Computed values

crystal  symmetry  system  method  result
Ni2In-type BaH2  -  mobile electrons  r2SCAN+SOC  thermoelectric power at 300 K and a carrier density of 1e+18 cm⁻³ -504 μV/K; thermoelectric power at 300 K and a carrier density of 1e+19 cm⁻³ -310 μV/K; thermoelectric power at 300 K and a carrier density of 1e+20 cm⁻³ -136 μV/K; thermoelectric power at 300 K and a carrier density of 1e+21 cm⁻³ -36 μV/K
Ca2Ag3Ga2  C2/m  -  DFT-r2SCAN  bulk modulus 58 GPa
SrTa2S6  C2/m  -  DFT-HSE06  calculated minimum vertical gap between the valence and conduction bands 2.18 eV; calculated E_g^SOC 1.98 eV; calculated smallest direct gap including spin–orbit coupling (SOC) 2.17 eV
K2Tl2IrO6  C2/m  -  DFT-r2SCAN  mean atoms-in-molecules (AIM) charge on K 0.85 e; mean atoms-in-molecules (AIM) charge on Tl 1.34 e; mean atoms-in-molecules (AIM) charge on Ir 1.93 e; mean atoms-in-molecules (AIM) charge on O -1.05 e